Simulation summary

La2Sc4As2S (Cm), -0.8% biaxial strain in the (001) plane by r2SCAN -> distance from scandium to the furthest atom in its first coordination sphere 3.039 angstrom, ε⊥ (normal to the (001) plane) 0.696 %